rVV10 run on YPd in Pnma finished: conventional cell volume (Z = 4) = 182.3 Å³